DFT results

r2SCAN+rVV10 gives 1T-cobalt diselenide a volume of the conventional unit cell of 53.22 Å³ and a number of atoms in the cell of 3.